Computed values

## Co-Ir-Al compound Co₄IrAl₅ (space group P4/mmm, #123)
GGA-PBEsol results
formation energy from the elements: -0.69 eV/atom

## Ni6AlGe (space group P4/mmm)
r²SCAN results
formation energy from the elements: -0.33 eV/atom